First-principles data

According to optB88-vdW, antiperovskite Sc3InN [Pm-3m] has a mean density of states in a window of roughly ±0.2 eV centred on EF of 0.486 states/eV per atom.
According to HSE06 hybrid DFT, the nitrogen-silicon pair (N_O–Si_Al) in α-Al2O3 (remark: shallow levels aren't counted) has a minimum stable charge of -2 e.
According to r2SCAN meta-GGA, ScAs3O9 [#9] (at 300 K) has a median mean free path of heat carriers of 33 nm, a median group velocity of heat-carrying phonons of 2.3 km/s and a median heat-carrier lifetime of 12 ps.
At the r2SCAN meta-GGA level, sodalite-type Cd4Al6O12S (at 600 K) shows a constant-volume heat capacity of 2.48 MJ/(m³ K) and a cubic anharmonicity of the forces at classical thermal amplitudes as a percentage of the harmonic term of 22.
According to r2SCAN meta-GGA, aluminum on the platinum site (Al_Pt) in Y4Rh3Pt [#123] (1 in 4) has an energy of substitution of 2.0 eV.
At the r2SCAN+rVV10 with HSE06 band edges level, the rhombohedral BaSiF6(11-20)/hexagonal MoSe2(0001) heterointerface shows a valence-band offset (film minus the substrate) of -4.95 eV and a conduction-band offset (film minus the substrate) of 3.97 eV.
According to r2SCAN meta-GGA, CsPdPb2 [#63] has a N(EF) including spin-orbit coupling of 0.37 per eV per atom.
According to r2SCAN+rVV10 with HSE06 band edges, nickel on the strontium site (Ni_Sr) in Sr4SbAsO [#107] (site 4b at 0 0.5 0.16) has an E(−/0) - E_VBM of 0.50 eV, an E_CBM - E(−/0) of 1.24 eV, an E(2−/−) - E_VBM of 1.31 eV and an E_CBM - E(2−/−) of 0.43 eV.
At the r2SCAN meta-GGA level, R-Nb2O5 [#12] (at 600 K) shows a median mean free path of heat carriers of 7.8 nm, a median group velocity of heat-carrying phonons of 3.4 km/s and a median heat-carrier lifetime of 2.2 ps.
According to r2SCAN meta-GGA, Sr2MgAu3Sn4 [#115] has a wavelength at the reflectance minimum of 510 nm and a dip reflectance of 47 %.
According to r2SCAN+rVV10, CaEuTe2 [R-3m] has a Eu-projected spin moment magnitude from a calculation with spin-orbit coupling of 6.87 μB and a total spin mag. moment incl. SO coupling of 6.98 μB per formula unit.
At the r2SCAN+rVV10 shifted to the HSE06 gap level, ordered InBr0.5Cl0.5 [#38] shows an index of refraction along a at a wavelength of 589 nm of 3.38, a n (E ∥ b, λ = 589 nm) of 2.73 and a refractive index at 589 nm for light polarized along c of 3.00.
At the r2SCAN+rVV10 level, Ba5WN5 [C2/m] shows a G of 16.8 GPa, a Young's modulus E of 43.4 GPa, a Poisson coefficient of 0.29, a D_calc of 5.48 g/cc, a bulk modulus (K) of 32.5 GPa and a universal anisotropy factor AU of 1.6.
At the r2SCAN+rVV10 level, amorphous In14Sb10Te76 (remark: a learned potential made the glass) shows a specific heat capacity in the harmonic approximation at 100 K of 0.169 kJ/(kg K), a specific heat capacity in the harmonic approximation at 150 K of 0.184 kJ/(kg K), a specific heat capacity in the harmonic approximation at 200 K of 0.190 kJ/(kg K), a specific heat capacity in the harmonic approximation at 250 K of 0.193 kJ/(kg K), a specific heat capacity in the harmonic approximation at 300 K of 0.195 kJ/(kg K) and a specific heat capacity in the harmonic approximation at 400 K of 0.197 kJ/(kg K).
According to r2SCAN meta-GGA, V6WAl [#38] has a μ0M of 0.065 T and a spin polarization at the Fermi level of -17 %.
According to r2SCAN meta-GGA, Ir5Pt [Cmmm] (+2% biaxial strain in the (001) plane, other dimensions held) has an average distance from each atom to its closest neighbor of 2.717 Å, a d_min(Ir–first shell) of 2.699 Å and a longest Ir bond length in the first coordination shell of 2.829 Å.
According to r2SCAN meta-GGA, ErAuAl [Pnma] has an Er-5d N(EF) per eV per Er atom of 0.75, an Au-5d N(EF) per eV per Au atom of 0.080 and an Al-3p N(EF) per eV per Al atom of 0.40.
According to r2SCAN meta-GGA, AuCu5 [#65] has a mean density of states in a window of roughly ±0.4 eV centred on EF of 0.277 states/eV per atom.
According to r2SCAN+rVV10, Rb3Ce2YTe6 [C2/m] (at 600 K) has a frequency at 50% cumulative lattice thermal conductivity of 42 cm^-1 and a frequency at 90% cumulative lattice thermal conductivity of 80 cm^-1.
At the r2SCAN meta-GGA level, SrVHTeO6 [#14] shows a b-axis hole effective mass of 3.2 m0 and a mh* (28° from a*) of 12 m0.
According to r2SCAN + SOC, CrMn3Co4 [#139] has a spin magnetization μ₀M of 1.58 T.
According to r2SCAN+rVV10 shifted to the HSE06 gap, C22H22O4 [#2] has a RI at 589 nm (vibration direction 22° from b) of 1.55, a refractive index at 589 nm for light polarized at 36° to a of 1.85 and a refractive index n for 589 nm light polarised at 17° to the c axis of 2.16.
At the r2SCAN meta-GGA level, V12IrGa3 [#47] shows an average volume per atom of 13 Å³ per atom.
According to r2SCAN meta-GGA, a NaInS2(110) slab [#33] has a surface energy of 0.5 J m-2.